DFT results

Pt$_{2}$Al$_{3}$ [P-3m1], (0001) plane strained biaxially by +3% by DFT (PBEsol) (remark: doubtful) => Drude plasma frequency for light polarized along c 4.428 eV